DFT results

Crystal, Space group, System, experiment, Functional, Result
D03 LaMg3, -, -, "formation enthalpy -53.6 kJ/mol, or -0.139 eV/atom", DFT (PBEsol), formation energy -0.13 eV per atom
orthorhombic tridymite (SiO2), C2221, "+2.4% uniaxial strain along [100], other dimensions held", -, non-SCC DFTB (tight binding), strain energy per atom 1.517 meV/atom; uniaxial stress σ (positive in tension) 1.491 GPa